With optB88-vdW, we obtain for CSi3 (space group P3m1) a unit-cell volume (4 atoms) of 61.36 Å³.